Computed values

triclinic B2P2O7F2 in P-1
functional: DFT (r2SCAN)
static εr: 4.4

Bi2SiO5 in Cmc21, -3% uniaxial strain along [100], other dimensions held
functional: DFT (r2SCAN)
static εr: 36.0
measured: unstrained Bi2SiO5 (orthorhombic, Cmc21): static permittivity = 30

tetragonal potassium thallium indium chloride (K2TlInCl8) in I-4, at 2 GPa
functional: DFT (r2SCAN)
static εr: 8.2

orthorhombic C5H9N2O8Tb in C2221
functional: r²SCAN and r²SCAN+rVV10
static εr: 5.9